First-principles data

ordered Zn0.5Cd0.5Sn2O3 (No. 6), external pressure of 2.5 GPa / DFT (r2SCAN) / cell volume per atom: 16.7 Å^3/atom
Ag2Al2SeS3 (C2), at 300 K / DFT (r2SCAN) / median phonon MFP for thermal transport: 6.4 nm / median phonon group velocity (heat-carrying modes): 1.6 km/s / median τ of heat-carrying phonons: 4.7 ps
beta-platinous iodide / r2SCAN + spin-orbit coupling / r2SCAN band gap with spin-orbit coupling: 1.20 eV
Zr2FeN (No. 194) / TM / calculated band gap Eg: 0.00 eV
Fm-3m Ag(100) on Pmmn Cu3Sn(001) / r2SCAN+rVV10 / ideal work of separation (W_sep): 1.82 J/m2 / shortest film–substrate distance: 2.55 Å / ΔΦ (Ag relative to Cu3Sn): -0.31 eV
La3O3Se (No. 148) / DFT (r2SCAN) / ratio of bulk modulus to shear modulus: 1.95 / longitudinal sound velocity: 4.91 km/s / transverse acoustic velocity: 2.71 km/s / average elastic wave velocity vm: 3.02 km/s / Debye temperature (ΘD): 321 K / lower limit of lattice thermal conductivity: 0.73 W/m-K
W2MnRh9 (No. 123) / DFT (r2SCAN) / intraband plasma frequency: 4.98 eV / root-mean-square Fermi velocity: 4.91 ×10⁵ m/s / electrical resistivity times electron MFP: 10.2 ×10⁻¹⁶ Ω m² / minimum plasma energy ħω_p: 4.07 eV / maximum plasma frequency: 5.37 eV / resistivity–mean free path product along the best axis: 8.72 ×10⁻¹⁶ Ω m²
SrPdZn2Sn (No. 44) / DFT (r2SCAN) / strontium electric field gradient (Vzz): 1.29 ×10²¹ V/m² / ηQ(Sr): 0.47 / Sr NQCC (absolute value): 9.53 MHz / maximum strontium nuclear quadrupole resonance (NQR) frequency: 1.56 MHz / palladium electric field gradient (Vzz): 6.77 ×10²¹ V/m² / ηQ(Pd): 0.47
InY2Pd3 (No. 123) / hybrid DFT (HSE06) / minimum optical phonon frequency ω_min at the Γ point (imaginary modes negative): 60.28 1/cm
NiPd4Al (No. 65), (010) facet, terminated by 2 Pd, with NiAl beneath / DFT (r2SCAN) / γ_surf: 1.58 J/m2
Hf2Zr4CoIn2 (No. 38) / BEEF-vdW / average DOS within approximately ±0.4 eV of the Fermi level: 1.101 states/eV per atom / energy relative to the composition-weighted average of Zr6CoIn2 and Hf6CoIn2 in their P-62m forms: 16.86 meV per atom
LaSi/InGaAs2 (110) Schottky junction / r2SCAN with HSE06 band edges (remark: this method failed a lab check: a barrier's change between two contacts on one III–V crystal; this method failed a lab check: a barrier's change between two nitrides or other such compounds on Si or Ge) / ΦBn: -0.0677 eV / ΦBp: 0.587 eV
Tl2Dy2ZrSe6 (No. 12) / r2SCAN+rVV10 / me*: 0.77 m₀
Lu2Si2O7 (C2/m), +1.5% biaxial strain in the (100) plane / HSE06+BSE (remark: doubtful) / binding energy of the lowest zero-momentum exciton: 0.961 eV / energy of the first bright exciton: 5.542 eV / BSE refractive index at 589 nm: 1.843; vs experiment: Lu2Si2O7 (C2/m): refractive index = 1.74 (Ce-doped)
amorphous Ti0.53Ta0.3Al0.17O2.065 / r2SCAN+rVV10 (remark: a learned potential made the glass) / harmonic cV at 100 K: 0.171 J g⁻¹ K⁻¹ / harmonic cV at 150 K: 0.272 J g⁻¹ K⁻¹ / harmonic cV at 200 K: 0.354 J g⁻¹ K⁻¹ / harmonic cV at 250 K: 0.418 J g⁻¹ K⁻¹ / harmonic cV at 300 K: 0.466 J g⁻¹ K⁻¹ / harmonic cV at 400 K: 0.529 J g⁻¹ K⁻¹
ordered In0.125Ga0.75Al0.125 (No. 123) / DFT (r2SCAN) / indium electric field gradient (Vzz): 8.48 ×10²¹ V/m² / ηQ(In): 0.00 / In NQCC (absolute value): 158 MHz / maximum indium nuclear quadrupole resonance (NQR) frequency: 26.4 MHz / aluminum electric field gradient (Vzz): 0.35 ×10²¹ V/m² / ηQ(Al): 0.00
TiNiGe (No. 129) / DFT (PBEsol) (remark: doubtful) / ρ(300 K): 41.5 micro-ohm cm
ScPt2Cu (No. 123) / DFT (r2SCAN) / N(EF) including spin-orbit coupling: 0.17 per eV per atom / E_coh with spin-orbit coupling: 5.48 eV per atom
Ta2Ru4CoNi (No. 123), -3% [001] uniaxial strain / mBEEF (remark: doubtful) / energy difference ΔE with respect to the unstrained lattice: 6.785 meV per atom
Ca6HfS8 (No. 225) / hybrid DFT (HSE06) / calculated smallest direct gap: 3.30 eV / calculated band-gap energy (incl. SOC): 3.22 eV / ρ_calc: 3.10 g/cm³ / E_compound − E_competing phases: -8 meV per atom
CdAlNpO6 (P-31c) / DFT (r2SCAN) / cell volume per atom: 12.4 Å^3/atom
CsAsP2Se7 (No. 5) / r2SCAN+rVV10 / calculated smallest direct gap: 1.75 eV
spinel NiIn2O4, FM / DFT (r2SCAN) / total magnetic moment per atom: 0.29 μ_B/atom
HgI2 (001)/MgCO3 (10-14) heterointerface / r2SCAN+rVV10 with HSE06 band edges / barrier height for holes going from HgI2 to MgCO3: 2.03 eV / barrier height for electrons going from MgCO3 to HgI2: -3.36 eV